First-principles data

crystal, symmetry, system, theory, remark, result
MgZn3O4, Pmn21, -, r²SCAN, -, distance to the convex hull 24 meV per atom; E_coh 4.13 eV per atom; calculated density 5.00 g/cc
Al2 Cu1 Ti1, I-4m2, -, HSEsol, -, lowest zone-center optical phonon frequency (negative if imaginary) 165.7 cm^-1
Al1 Sb1 Te1 Zn1, Pmn2_1, -, r²SCAN, -, bulk modulus 52 GPa
Zn2Si2SbAs3, C2, -, r2SCAN with spin–orbit coupling, -, ΔSO 0.38 eV; hole-band spin splitting 3 meV; spin-splitting coefficient αVB 0.27 eV Å; energy separation of the spin-split conduction bands 0.00 meV; spin-splitting parameter α of the conduction band 0.05 eV Å
C36H38N4O2, C2, -, r2SCAN+rVV10, -, ⟨V_Bader⟩(C) 9.8 Å³; ⟨V_Bader⟩(H) 6.7 Å³; ⟨V_Bader⟩(O) 14.2 Å³; ⟨V_Bader⟩(N) 14.1 Å³
Na2 Se3 Sn1, P2_1/c, -, r2SCAN+rVV10, -, Sn–Se nearest-neighbor distance 2.49 Å; Na–Se nearest-neighbor distance 2.92 Å
VSe2 (vanadium diselenide), R-3m, -, PBEsol+SOC, -, net spin moment 0.2 μB per atom
Ba2 Co1 F6, C2/m, -, r2SCAN+U, -, Co–F nearest-neighbor distance 2.01 Å; Ba–F nearest-neighbor distance 2.61 Å
MoFe2GaN, P4/mmm, -, r2SCAN with spin–orbit coupling, -, N orbital magnetic moment (spin quantization axis along a) 0.000 μB
sillenite-type Bi12GeO20, -, -, "HSE06 with spin-orbit coupling where it matters, over all directions", -, CBM effective mass 0.94 m0
4H-silicon carbide, -, Co(i), HSE06, -, acceptor ionization energy (-1/0) 2.01 eV; acceptor level (-1/0) below Ec 1.13 eV
Al3 Ni6 Si1, P2_1/m, -, r²SCAN, -, formation energy -0.5 eV per atom
amorphous Ti0.59Zr0.24Co0.17, -, -, r²SCAN, a learned potential made the glass; this method failed its lab check, lattice thermal conductivity at room temperature 0.73 W/mK
Cu1 S3 Sb1, R-3, -, r2SCAN+rVV10, -, bulk modulus 45 GPa
Cu2HgSiS4, I-42m, -, r²SCAN, without LO-TO splitting, highest optical phonon frequency at Γ 504 cm^-1
Cs2RuO4, Pnma, -, r²SCAN, -, formation energy -1.5 eV per atom
Ag2 Co1 F6 Pd1, P-1, -, HSE06, -, largest sphere-integrated Co moment magnitude 2.62 μB
Ca2 Ge2 Pt1 Si1, Fmmm, -, r²SCAN, -, plasma frequency 3.24 eV; root-mean-square Fermi velocity 5.16 ×10⁵ m/s; ρ0 × λ 25.3 ×10⁻¹⁶ Ω m²; minimum plasma energy ħω_p 2.37 eV; maximum plasma energy ħω_p 3.87 eV; ρ × λ (best axis) 17.7 ×10⁻¹⁶ Ω m²
AgMnInTe3, P1, -, r²SCAN, -, mean atomic volume 33 Å³ per atom
calcite-type gallium borate, -, temperature: 300, r²SCAN, -, "largest eigenvalue of κ_lat (r2SCAN, phonon BTE, T = 300 K) 17.52 W/mK; Tr(κL)/3 of the isotopically pure material at room temperature (BTE, r2SCAN functional) 17.59 W/mK; Γ_4ph/Γ_total of heat-carrying phonons at room temperature (r2SCAN, BTE) 3.0 %; r2SCAN BTE mean free path Λ50 at 50% thermal conductivity accumulation at room temperature 37.8 nm; a-axis lattice thermal conductivity at room temperature (r2SCAN, phonon BTE) 17.10 W/mK; lattice contribution to the thermal conductivity along b at room temperature (Boltzmann transport, r2SCAN meta-GGA) 17.10 W/mK"
Ag2 Cr1 Te4, Imma, -, r2SCAN+rVV10, -, net spin moment 0.0 μB per atom
Bi1 In4 Ni4 Sb3, P-43m, -, MACE-MPA-0 (machine-learned potential), -, formation energy -0.1 eV per atom
Np1 O5 Tl4, I4/m, -, r2SCAN+rVV10, -, net spin moment 0.0 μB per atom
AgNb3O8, Ibam, "F on O's site, site 8j at 0.01 0.17 0", HSE06, further charges may be stable, donor level (0/+1) above Ev 2.65 eV; donor ionization energy (0/+1) 0.39 eV
Au1 K1 Te1, P6_3/mmc, conduction electrons, r2SCAN with spin–orbit coupling, "The undoped crystal's own electrons and holes change the coefficient by 10 μV/K or more up to 10¹⁹ per cm³ at 300 K, up to 10¹⁹ at 600 K and up to 10²⁰ at 900 K, and the second set's often at heavier doping and lower temperature too. Those values hang on the overlap, and on giving electrons and holes the same relaxation time. r2SCAN can close a real gap", thermopower at 600 K for a doping level of 1e+18 cm⁻³ -65 uV/K; thermopower at 600 K for a doping level of 1e+19 cm⁻³ -72 uV/K; thermopower at 600 K for a doping level of 1e+20 cm⁻³ -56 uV/K
Ge2 Pt1 S2 Te2, C2/m, at T = 600 K, r2SCAN+rVV10, -, "lattice contribution to the thermal conductivity along a within one grain of size 100 nm 3.8 W/mK; intragranular κ_lat along the b axis (grain size 100 nm) 5.6 W/mK; single-grain lattice thermal conductivity κl (c axis, 100 nm grain) 1.2 W/mK"
Cd4 Se1 Te3, P-43m, -, PBEsol, doubtful, average linear CTE at room temperature 4.777 10⁻⁶/K
Ba1 Ca3 Sb4 Sn2, C2, P = 4 GPa, HSE06, -, DOS within ~0.2 eV of EF 0.262 states/eV per atom
Co1 Ir2 Zr4, R-3m, +2% equibiaxial strain in (0001), r²SCAN, -, DOS within ~0.2 eV of EF 0.520 states/eV per atom; spin polarization near the Fermi level 29.04 %; maximum site-projected spin moment 1.524 μB
Ag3 La1 Zn2, Cmcm, -, r²SCAN, -, La-5d N(EF) per eV per La atom 0.95; La-4f N(EF) per eV per La atom 0.11; Ag-4d N(EF) per eV per Ag atom 0.032; Zn-3d N(EF) per eV per Zn atom 0.005
Al1 Si1 Sr1, P6_3/mmc, -, r²SCAN, -, formation energy -0.5 eV per atom
Ba2 Hf1 O4, I4/mmm, -, r²SCAN, -, mean atomic volume 17 Å³ per atom